Simulation summary

DFT-r2SCAN run on monoclinic Ca2WO5 [P21/c] (remark: has imaginary modes; without LO-TO splitting) finished: top zone-centre optical mode = 875 cm⁻¹
DFT-r2SCAN run on rhombohedral Cu3Cr8SnS16 [R3m], absolute temperature 300 K (remark: metallic, and in good metals electrons carry most of the heat; the lattice part leaves out scattering by electrons, so may be too high) finished: lattice thermal conductivity (κ_l) along [100] = 11 W/(m·K), lattice thermal conductivity along the b axis = 11 W/(m·K), lattice thermal conductivity along the c axis = 12 W/(m·K)
DFT-r2SCAN run on cubic Tb4FeGa6Ge6 [Im-3m] finished: Tb 5d PDOS per atom integrated over occupied states = 2.4, centre of gravity of the occupied Tb 5d states with respect to the Fermi energy = -3.28 eV, Fe 3d PDOS per atom integrated over occupied states = 6.8, centre of gravity of the occupied Fe 3d states with respect to the Fermi energy = -2.59 eV, Ga 4s PDOS per atom integrated over occupied states = 1.1, centre of gravity of the occupied Ga 4s states with respect to the Fermi energy = -6.21 eV
r²SCAN+rVV10 run on hexagonal Sc5Te3 [P63/mcm] finished: average volume per atom = 22.5 A^3/atom